Compound & Symmetry & Method & Result \\
\hline
orthorhombic EuRuO$_4$ & Pbcn & r2SCAN meta-GGA & hole mass (along a) 7.2 m_e; hole mass (along b) 7.2 m_e; hole mass (along c) 7.5 m_e \\
SmCuPCl & R-3m & r²SCAN+rVV10 & hole mass (in the ab plane) 1.3 m_e; hole mass (along c) 18 m_e \\
ZnMnSeS & R3m & r2SCAN meta-GGA & hole mass (in the ab plane) 0.62 m_e; hole mass (along c) 5.4 m_e \\
trigonal RbTlPbBr$_6$ & P312 & r²SCAN+rVV10 & hole mass (in the ab plane) 7.3 m_e; hole mass (along c) 4.5 m_e \\